DFT results

Zr$_{4}$FeRh (I422) by r2SCAN → unit cell volume 234.2 Å³, number of formula units Z 2, volume per atom 19.52 Å³
La$_{2}$Ni$_{4}$AuSb$_{3}$ (P$\bar{4}$m2) by r2SCAN → unit cell volume (Z = 1) 197.6 Å³